Simulation summary

Q: What does r2SCAN with HSE06 band edges give for Cl on O's site in Y2WO6 [P212121] (site 4a at 0.18 0.64 0.82) (remark: further charges may be stable)?
A: The luminescence band width at room temperature for capture of a hole by the defect with charge 0 is 0.68 eV.